Calculated properties

With PET-OMat-S (machine-learned potential), we obtain for tetragonal V$_2$Sb (I4/mmm) a cell volume V (Z = 2) of 95.70 Å³. With r²SCAN, we obtain for tetragonal FeCuGa$_2$ (P4/mmm) (remark: doubtful: it relaxed to a cell whose proportions differ from the given one's by over 8%) a cell volume V of 52.50 Å³ and a number of formula units Z of 1. Calculations on cubic scandium bismuthide (ScBi) (Pm$\bar{3}$m) with r²SCAN yield a cell volume V of 51.26 Å³ and a number of formula units Z of 1. Calculations on hexagonal LaMn$_3$Ga$_2$ (P6/mmm) with GGA-PBE yield a cell volume V of 313.4 Å³, a number of atoms in the cell of 18 and a volume per atom of 17.41 Å³. With r²SCAN, we obtain for FeCo6 (C2/m) a cell volume V of 155.1 Å³ and a number of formula units Z of 2. Calculations on wurtz-stannite Li$_2$CdGeS$_4$ with optB88-vdW yield a cell volume V of 342.6 Å³ and a number of atoms in the cell of 16. Calculations on rhombohedral yttrium(III) telluride (Y$_2$Te$_3$) (R$\bar{3}$c) with GGA-PBEsol yield a cell volume V (hexagonal axes) of 1033 Å³ and a number of formula units Z of 6. Calculations on tetragonal CaFeIrP$_2$ (I$\bar{4}$m2) with GGA-PBEsol yield a cell volume V (10 atoms) of 147.2 Å³. With r2SCAN+rVV10, we obtain for monoclinic BiSb$_2$AsO$_6$ (P2$_1$) a cell volume V (Z = 2) of 326.0 Å³. Calculations on monoclinic KAgAsCl$_6$ (C2) with SevenNet-l3i5 (machine-learned potential) yield a cell volume V (Z = 2) of 541.0 Å³. Calculations on trigonal CaIr$_2$O$_6$ (P$\bar{3}$1m) with r²SCAN yield a cell volume V (Z = 1) of 115.8 Å³. With r2SCANh, we obtain for Mg3NiO4 (Pm-3m) a cell volume V (Z = 1) of 73.04 Å³. With r²SCAN, we obtain for rhombohedral BaScPdCd (R3m) a cell volume V (hexagonal axes, Z = 3) of 354.7 Å³. With r²SCAN, we obtain for Ni8Zn (I4/mmm) a cell volume V (Z = 2) of 193.1 Å³. With HSE06+D3, we obtain for monoclinic bismuth selenobromide (BiSeBr) (P2$_1$/m) a cell volume V of 196.6 Å³ and a number of atoms in the cell of 6. With GGA-PBEsol, we obtain for Fe2PtNi2 (R-3m) a cell volume V (hexagonal axes) of 179.9 Å³, a number of atoms in the cell of 15 and a volume per atom of 12.00 Å³. Calculations on LaFeTh2N5 (I4/mcm) with r²SCAN yield a cell volume V (36 atoms) of 524.2 Å³ and a volume per atom of 14.56 Å³. With GGA-PBEsol, we obtain for orthorhombic TiVC$_2$ (Imma) a cell volume V of 298.6 Å³ and a number of atoms in the cell of 32. Calculations on hexagonal Au$_2$C (P6$_3$/mmc) with LDA yield a cell volume V of 83.82 Å³ and a number of atoms in the cell of 6. Calculations on monoclinic CaMgAg$_3$AuIn$_2$ (Cm) with SevenNet-0 (machine-learned potential) yield a cell volume V of 333.7 Å³, a number of formula units Z of 2 and a volume per atom of 20.86 Å³. With r2SCAN+D3, we obtain for marcasite-type RuAs2 (Pnnm) a cell volume V of 99.66 Å³, a number of atoms in the cell of 6 and a volume per atom of 16.61 Å³. Calculations on Fr₃HBrF (C2/m, no. 12) with HSE06 yield a cell volume V (Z = 4) of 966.4 Å³ and a volume per atom of 40.27 Å³. With r²SCAN, we obtain for rhombohedral strontium nitride hydride (Sr$_2$NH) (R$\bar{3}$m) a cell volume V (hexagonal axes) of 237.5 Å³ and a number of formula units Z of 3. Calculations on orthorhombic CsBaH$_3$ (Pnma) with r²SCAN yield a cell volume V of 546.2 Å³ and a number of formula units Z of 4. Calculations on trigonal tellurium (Te) (P3$_1$21) with HSE06 yield a cell volume V of 108.9 Å³ and a number of atoms in the cell of 3. Calculations on monoclinic In$_4$AlGa$_3$N$_7$As (Pm) with GGA-PBE yield a cell volume V (16 atoms) of 238.1 Å³. Calculations on U2AsP (C2/c) with r²SCAN yield a cell volume V of 391.4 Å³ and a number of formula units Z of 4. With GGA-PBEsol, we obtain for Al₂GaInSbAs₃ (Pm, no. 6) a cell volume V of 205.0 Å³ and a number of atoms in the cell of 8. With r2SCAN+rVV10, we obtain for monoclinic Ce$_2$Th$_2$Te$_7$ (Cm) a cell volume V of 719.2 Å³ and a number of formula units Z of 2. Calculations on orthorhombic RbB$_2$C$_6$ (Amm2) with PET-OMat-S (machine-learned potential) yield a cell volume V (Z = 2) of 269.4 Å³. Calculations on tetragonal germanium diarsenide (GeAs$_2$) (P$\bar{4}$2$_1$m) with r²SCAN yield a cell volume V (Z = 2) of 151.2 Å³. With r2SCAN-L, we obtain for TiV2RuN4 (P-3m1) a cell volume V of 73.60 Å³, a number of atoms in the cell of 8 and a volume per atom of 9.200 Å³.